Computed values

DFT-r2SCAN predicts that monoclinic Fe2TlS3 [P21/m, No. 11] has a magnetic moment per formula unit of 0.00 μB. r2SCAN+rVV10 gives monoclinic InPt2Ba2 [C2/c, No. 15] a total spin moment of 0.00 μB per formula unit. optB86b-vdW gives trigonal Pb2SiAs [P-3m1, No. 164] a net magnetic moment of 0.00 μB/formula unit. DFT-PBE predicts that orthorhombic Re2EuB6 [Cmmm, No. 65] has a magnetic moment of 0.00 μB/formula unit. DFT-r2SCAN gives tetragonal Cr2BiCaO8 [I-4m2, No. 119] a magnetic moment of 1.00 μB per formula unit. HSE12 gives tetragonal MnMgSe2 [P-4m2, No. 115] (remark: other calculations of this phase find no net moment) a total magnetic moment of 5.0 μB per formula unit. DFT-PBE predicts that Fe3O4 [I41md] has a magnetic moment of 0.00 μB per formula unit. optB88-vdW predicts that C14 Ru2Gd has a net magnetic moment of 6.83 μB per formula unit. DFT-PBEsol predicts that tetragonal FeCaSrBaO6 [P42/mmc, No. 131] (remark: another spin order may be lower) has a total magnetic moment per formula unit of 4.0 μB. DFT-PBEsol predicts that tetragonal Na3FeO4 (sodium ferrate(V)) [I4/mmm, No. 139] (remark: not the ground state) has a net moment of 4.97 μB per formula unit. r2SCAN+D4 predicts that Lu2CCl2 [R-3m] has a total magnetic moment of 0.00 μB per formula unit. DFT-r2SCAN gives Fe2BeSi3 [P-3m1] a net magnetic moment of 0.00 μB per formula unit. r2SCAN+rVV10 predicts that RbBeP [P63/mmc] has a net magnetic moment of 0.00 μB/formula unit. DFT-r2SCAN predicts that tetragonal AlHf2H [I4/mcm, No. 140] has a magnetic moment of 0.00 μB/formula unit. DFT-PBE predicts that tetragonal Cr2GdKO6 [P4/mmm, No. 123] (remark: another spin order may be lower) has a net magnetic moment of 11.0 μB per formula unit. DFT-r2SCAN gives orthorhombic CrPdO4 [Pmn21, No. 31] (remark: the magnetic order is undecided) a magnetic moment of 0.00 μB per formula unit. DFT-HSE06 gives cubic PbCuDy [F-43m, No. 216] (remark: doubtful: the cells may be in different spin or electronic states, so their differences needn't come from the stated change; another spin order may be lower) a total magnetic moment of 5.02 μB/formula unit. DFT-r2SCAN gives tetragonal Pt3RuLa2As4 [P-4m2, No. 115] a total magnetic moment per formula unit of 0.00 μB. DFT-r2SCAN gives monoclinic Mg11Y2Sr3Li2N12 [C2/m, No. 12] a total magnetic moment of 0.00 μB per formula unit. DFT-r2SCAN gives hexagonal Tl2Pd3Ca [P6mm, No. 183] a total magnetic moment per formula unit of 0.00 μB. r2SCAN+U predicts that tetragonal Mn2NiLi3F12 [I41md, No. 109] (remark: the magnetic order is undecided) has a net magnetic moment of 0.00 μB per formula unit. DFT-PBEsol predicts that orthorhombic Co5Cu [Cmmm, No. 65] (remark: another spin order may be lower) has a magnetic moment of 8.04 μB per formula unit. HISS predicts that tetragonal Sn6Ru4Gd [I-42m, No. 121] (remark: other calculations of this phase find no net moment) has a magnetic moment of 6.05 μB per formula unit. DFT-r2SCAN gives triclinic GaSc8YS10 [P-1, No. 2] a total magnetic moment per formula unit of 0.00 μB.